B4PAsSb2 (space group R3m, rhombohedral), +0.5% uniaxial strain parallel to [11-20]
functional: DFT-LDA
ΔE vs. the undeformed cell: 0.288 meV per atom
uniaxial stress (tension positive): 1.266 GPa

Sc2ZnCdSn2 intermetallic (space group Amm2, orthorhombic)
functional: PET-MAD-S 1.6 (machine-learned potential)
maximum zone-centre phonon frequency ω_max of the modelled cell: 245.9 cm⁻¹

CaSc2O4 (space group Cmcm), electrons
functional: HSE06+SOC
absolute Seebeck coefficient S(T = 900 K) at doping level N = 1e+18 cm⁻³: -628 uV/K
absolute Seebeck coefficient S(T = 900 K) at doping level N = 1e+19 cm⁻³: -430 uV/K
absolute Seebeck coefficient S(T = 900 K) at doping level N = 1e+20 cm⁻³: -238 uV/K
absolute Seebeck coefficient S(T = 900 K) at doping level N = 1e+21 cm⁻³: -85 uV/K

Ba2PdTeO6 (space group C2/m, monoclinic)
functional: r2SCAN meta-GGA
net magnetic moment μ: 0.0 μB/atom

TiAl3(112) [I4/mmm] deposited on GaP(110) [F-43m]
functional: r2SCAN+rVV10
remark: this method failed a lab check: work of separation
work of separation W_sep: 1.70 J m⁻²

CuGa intermetallic (space group C2/m, monoclinic)
functional: r2SCAN meta-GGA
unscreened free-carrier plasma energy ħω_p: 7.63 eV
unscreened plasma energy (minimum over polarisation directions): 7.30 eV
lowest plasmon frequency: 14.35 eV
Q_LSP (−ε′/ε″) at 633 nm: 0.52
solar-weighted absorptance of an optically thick sample: 29 %
visible light transmission (VLT) through a 10 nm film: 16 %

HfTiNiSi3 (hafnium titanium nickel silicide) (space group Amm2, orthorhombic)
functional: HSE12s
volume per atom: 15 Å^3/atom

InGaThBr6 (indium gallium thorium bromide) (space group P-31c, trigonal)
functional: r2SCAN+rVV10
electric field gradient V_zz at In: 1.35 ×10²¹ V/m²
η_Q(In): 0.00
absolute value of eQV_zz/h at the indium nucleus: 25.3 MHz
frequency of the uppermost In NQR line: 4.21 MHz
electric field gradient V_zz at Ga: 0.47 ×10²¹ V/m²
η_Q(Ga): 0.00

Zr6InBi2 intermetallic (space group P-62m, hexagonal)
functional: r2SCAN meta-GGA
interband ε_2 at 3 eV: 13
interband ε_2 at 5 eV: 7.9

TaVGeC (space group P63mc)
functional: r2SCAN meta-GGA
computed energy gap: 0.0 eV

C7H8N4S (space group P21, monoclinic), -2% (001) biaxial strain
functional: r2SCAN+D3(BJ)
ΔE vs. the undeformed cell: 0.695 meV per atom
half-trace of the in-plane stress tensor (compression negative): -0.596 GPa

PdAgZnTl intermetallic (space group F-43m, cubic)
functional: mBEEF
volume per atom: 17 Å^3/atom

La2Pt8NiPd intermetallic (space group P6/mmm, hexagonal), +2% (10-10) biaxial strain
functional: HSEsol
computed energy gap: 0.0 eV

ThCr2Si2-type LaCo2P2 (space group I4/mmm), at 6 GPa
functional: DFT (PBEsol)
lowest optical phonon frequency at Γ (imaginary shown as negative): 137.0 cm⁻¹

Hf3VFe8 (space group R3m)
functional: r2SCAN meta-GGA
average Hf Bader charge: 1.35 e
average V Bader charge: 0.76 e
average Fe Bader charge: -0.60 e

Ba5SrLa2Sn8 intermetallic (space group I4/mmm, tetragonal)
functional: DFT (PBEsol)
volume per atom: 34 Å^3/atom

Li3MnRhO6 (lithium manganese rhodium oxide) (space group C2, monoclinic)
functional: r2SCAN+U shifted to the HSE06 gap
computed absorption edge offset above E_g: 0.01 eV
direct absorption onset at α = 10 μm⁻¹: 1.53 eV
direct-transition absorption coefficient α(589 nm): 7.2 per μm
η_max of an ideal 0.5 μm thick solar cell (direct transitions only): 30.1 %

CuAl(11-2) [C2/m]/Sc2O2S(0001) [P63/mmc] interface
functional: r2SCAN+rVV10 with HSE06 band edges
remark: this method failed a lab check: a barrier's change between two metals on one substrate
Schottky barrier Φ_n: 0.559 eV
Schottky barrier Φ_p: 2.68 eV

Sr2NbN3 (strontium niobium nitride) (space group C2/c, monoclinic)
functional: r2SCAN meta-GGA
orientation-averaged linear expansion coefficient α(300 K): 9.7 10⁻⁶/K
mean CLTE, 300 K to 1000 K: 10.5 10⁻⁶/K
full-QHA average linear expansion coefficient α at 300 K: 10.3 10⁻⁶/K
thermodynamic Gruneisen parameter (300 K): 1.15
thermal pressure slope α_V·K_T at 300 K: 2.2 MPa/K
zero-point lattice expansion ΔV/V: 0.52 % of volume

Sr2Pd2Ga intermetallic (space group Immm, orthorhombic)
functional: r2SCAN meta-GGA
ħω_p: 3.84 eV
root mean square (RMS) electron velocity on the Fermi surface: 5.65 ×10⁵ m/s
electrical resistivity times electron MFP: 21.9 ×10⁻¹⁶ Ω m²
minimum plasma frequency: 1.73 eV
plasma frequency along the direction where it is highest: 5.58 eV
resistivity–mean free path product along the best axis: 11.4 ×10⁻¹⁶ Ω m²

Ca2Bi intermetallic (space group I4/mmm, tetragonal), conduction electrons
functional: HSE06+SOC
maximum PF/τ at 900 K with a Seebeck coefficient of at least 100 μV/K in magnitude: 24 ×10¹⁰ W/(m K² s)

Hf6PtTe2 (hafnium platinum telluride) (space group P-62m, hexagonal)
functional: r2SCAN meta-GGA
remark: metallic, and in good metals electrons carry most of the heat
ratio of bulk modulus to shear modulus: 2.24
longitudinal wave velocity: 4.04 km s⁻¹
S-wave velocity V_S: 2.14 km s⁻¹
average sound velocity: 2.39 km s⁻¹
θ_Debye: 257 K
minimum lattice thermal conductivity: 0.61 W/m-K

ordered Hg0.75Cd0.25Te (space group P-43m, cubic), (100)-oriented surface, outermost layer a half-occupied layer of Hg, subsurface 2 Te
functional: r2SCAN+rVV10
average surface stress (f_xx + f_yy)/2 (positive in tension): 0.4 N/m

RbCrCl3 (rubidium chromium chloride) (space group P-1, triclinic)
functional: r2SCAN+U+rVV10 shifted to the HSE06 gap
n(0): 1.71
high-frequency dielectric constant: 2.94
589 nm refractive index: 1.74
long-wavelength birefringence: 0.044
refractive-index anisotropy at 589 nm: 0.048
Abbe's number: 41